Computed values

When Ga<sub>8</sub>Sb<sub>7</sub>P (F-43m) is calculated with DFT (LDA) (remark: doubtful: it includes the strain energy of another functional's geometry), the E<sub>mix</sub> (ref. GaP and GaSb, both F-43m) is 30.92 meV atom⁻¹.